With DFT-PBEsol, we obtain for CoMnW4Ti2 (P2_1/m) (2 + 2 superlattice) a mean bond length at the Mn site for 8-fold coordination of 2.606 Å and a mean bond length at the Co site for 8-fold coordination of 2.623 Å.